DFT results

BaCa3Rh (Imm2) / r2SCAN / unscreened Drude ħω_p 1.91 eV / smallest principal value of unscreened ħω_p 1.84 eV / lowest plasmon excitation energy 8.74 eV / negative of the ratio of the real to the imaginary part of the permittivity at 633 nm 0.40 / solar-weighted absorptance of an optically thick sample 43 % / VLT (10 nm film) 45 %
ZnGa2Se4 (P-42m), Ga on Zn's site / DD-RSH-CAM / donor level (1+/0) above Ev 2.58 eV / donor level (1+/0) below Ec 0.02 eV
NiMgKIO6 (P312, no. 149) / r2SCAN / magnetic moment 0.2 μ_B/atom
scandium bismuth oxide Sc6BiO12 (R-3, no. 148), neutral O monovacancy (4-fold site), 38-atom cell, from the pure elements / BLYP (remark: doubtful: it includes the strain energy of another functional's geometry) / E_f -0.3 eV
K3La2USe6 (C2/m) / r²SCAN+rVV10 / magnetic moment 0.0 μ_B/atom
kotulskite (PdTe) / PBEsol+SOC / average DOS within approximately ±0.2 eV of the Fermi level 0.523 states/eV per atom
intermetallic W3Mo3Ru2 (P-4m2, no. 115) / SOGGA / average volume per atom 15 Å^3/atom
titanium tantalum germanide Ti3Ta3Ge4 (Amm2, no. 38) / r2SCAN / reflectance at 450 nm 46 % / reflectance at 550 nm 49 % / reflectance at 633 nm 51 % / reflectance at 650 nm 52 %
C3H8N4O2 (P21/c) / r²SCAN+rVV10 / me* 7.80 m_0
yttrium copper antimonide Y3Cu3Sb4 (I-43d, no. 220) / HSE06 + SOC / thermoelectric power of the undoped crystal at 300 K -340 μV/K / thermoelectric power of the undoped crystal at 600 K -200 μV/K / thermoelectric power of the undoped crystal at 900 K -130 μV/K
cesium lanthanum bismuth sulfide Cs3LaBi2S6 (C2/m, no. 12) / r²SCAN+rVV10 / electron occupation of the 5p subshell per cesium atom 6.0 / cesium 5p band centre (filled states only, valence band top at zero) -8.10 eV / electron occupation of the 5d subshell per lanthanum atom 1.7 / electron occupation of the 4f subshell per lanthanum atom 0.2 / lanthanum 4f band centre (filled states only, valence band top at zero) -0.94 eV / electron occupation of the 6s subshell per bismuth atom 2.0
AlBO3 (Cc, no. 9) / r2SCAN / ε_inf 2.64 / min. optical phonon freq. (Γ point) 201 1/cm / highest Γ-point phonon frequency including LO–TO splitting 1457 1/cm
Rb2Fe(SO4)2·6H2O (P21/c) / r²SCAN+U / E(VB) − E(VB−1) in the spin channel of the valence-band maximum 0.00 eV / energy spacing ΔE between the α- and β-spin valence-band tops 1.41 eV
CdMgSeS (R3m, no. 160), p-type transport / r²SCAN + SOC / absolute Seebeck coefficient S(T = 600 K) at doping level N = 1e+18 cm⁻³ 591 μV/K / absolute Seebeck coefficient S(T = 600 K) at doping level N = 1e+19 cm⁻³ 395 μV/K / absolute Seebeck coefficient S(T = 600 K) at doping level N = 1e+20 cm⁻³ 210 μV/K / absolute Seebeck coefficient S(T = 600 K) at doping level N = 1e+21 cm⁻³ 91 μV/K
paraelectric hexagonal MnYO3 / r²SCAN+U shifted to the HSE06 gap / refractive index for 589 nm light polarised normal to the c axis 2.29 / n (E ∥ c, λ = 589 nm) 2.18 [observed: MnYO3 (hexagonal, P63cm): refractive index 4 (far infrared, 15 to 50 cm-1, far-infrared transmission)]
strontium neodymium silicide SrNdSi4 (I-4m2, no. 119) / r2SCAN / relative spread of the superconducting gap over the Fermi surface (r2SCAN, with any SOC correction) 34 % / defect-free London length λL calculated with r2SCAN, including the spin-orbit correction if any 57 nm / clean-limit coherence length (r2SCAN, with any SOC correction) 287 nm / λ × mean-squared phonon energy from r2SCAN (SOC correction included, if any) 341 meV² / Allen-Dynes logarithmic average frequency ωln (r2SCAN, any SOC correction included) 19.5 meV